Ta₂O₅ (Cmmm) | GGA-PBE | cell volume V 197.7 Å³ | number of formula units Z 2
AsN2F5 (Immm) | HSE06+D3 (remark: doubtful: two programs disagree under rev-vdW-DF2) | volume of the conventional unit cell 258.0 Å³ | number of formula units Z 2
WTa2Ge2Si4 (C2) | MACE-MPA-0 (machine-learned potential) | unit cell volume 262.1 Å³ | number of formula units Z 2
Mg₂STe (R3̄m) | MACE-MPA-0 (machine-learned potential) | volume of the unit cell (hexagonal axes) 265.0 Å³ | number of formula units Z 3